Computed values

We ran PBEsol+DMFT at 600 K on triclinic Mn3O5 [P-1] and found that its share of the density of states projected onto magnetic ions at the poorer edge of that gap is 54 %.
We ran PBEsol+DMFT at 600 K on hexagonal MgMnVTe3 [P-6c2] (double counting: following, kelvin: 600) and found that its share of the density of states projected onto magnetic ions at the poorer edge of that gap is 27 %.